r²SCAN+rVV10 predicts that BaSrPI in R3m has a hole effective mass in the ab plane of 3.5 m_e and a hole effective mass along the c axis of 11 m_e.
DFT (r2SCAN) predicts that YAgO3 in Pbcm has a hole effective mass along the c axis of 2.2 m_e, a hole effective mass along the b axis of 2.3 m_e and a hole eff. mass (a direction) of 5.8 m_e.
r²SCAN+rVV10 gives C7H9N2NaO6 in P-1 a hole eff. mass (a direction) of 1.7 m_e.
r²SCAN+U gives SrUCl6 in R-3 a hole effective mass in the ab plane of 19 m_e and a hole effective mass along the c axis of 46 m_e.